Calculated properties

At the DFT-HSE06 level, MgCdCr4O8 (F-43m) shows a theoretical band gap of 4.34 eV.